DFT results

compound, space group, case, functional, calculated largest energy gap near the Fermi level [eV], calculated gap between the highest occupied and lowest unoccupied levels [eV]
YSc3In2N6, No. 164, "neutral Sc antisite on the In site (Sc_In), 36-atom cell", LDA, 0.747, 0.747